Calculated properties

[r2SCAN meta-GGA] trigonal RuNbTa (P3m1): mean imaginary part of the interband dielectric function from 800 to 2500 nm = 37
[r2SCAN+rVV10 with HSE06 band edges] hexagonal Ni3Cs2S4 (P6_3/mmc), substitutional oxygen on the sulfur site, 4e (0, 0, 0.15): E(+1/0) - E_VBM = 0.10 eV, E_CBM - E(+1/0) = 2.28 eV
[r2SCAN+rVV10 shifted to the HSE06 gap] monoclinic CeRb2Br6 (P2_1/c): calculated offset of the absorption onset above the band gap = 0.21 eV, energy at which direct absorption first reaches 10 per micrometre = 2.99 eV, α at 589 nm (direct transitions only) = 0.00 per μm, ideal PCE at 0.5 μm absorber thickness (direct transitions only) = 5.4 %
[r2SCAN meta-GGA] tetragonal Al2Ir2Fe2TaTi (P-4m2): ΔHf = -0.69 eV/atom